Crystal & Space group & Functional & Result \\
\hline
Bi2Sb4Se9 & P-1 & rev-vdW-DF2 & unit-cell volume 416.9 Å³; number of formula units Z 1 \\
AgTiZr & Cm & r²SCAN & unit-cell volume (6 atoms) 115.0 Å³; volume per atom 19.17 Å³ \\